DyCu₆O₈Cl in Fm3̄m by hybrid DFT (HSE06) (remark: 4f moments left out) -> largest unsigned sphere-projected magnetic moment among copper sites 0.72 μB
Sc5GaGe2 in I4/mcm by DFT (r2SCAN) -> optical absorption per unit volume of a small spherical particle in water between 400 and 700 nm 19 μm²/μm³, optical absorption per unit volume of a small spherical particle in water between 700 and 1350 nm 6.1 μm²/μm³
Lu₂TiO₅ in C2/c, electrons in the conduction band by HSE06+SOC -> Seebeck coefficient (1e+18 cm⁻³ doping, 900 K) -811 μV/K, Seebeck coefficient (1e+19 cm⁻³ doping, 900 K) -613 μV/K, Seebeck coefficient (1e+20 cm⁻³ doping, 900 K) -414 μV/K, Seebeck coefficient (1e+21 cm⁻³ doping, 900 K) -218 μV/K
NpPuO₄ in R3̄m by r2SCAN+U -> average Bader volume of Np 15.6 Å³, average Bader volume of Pu 15.3 Å³, average Bader volume of O 12.2 Å³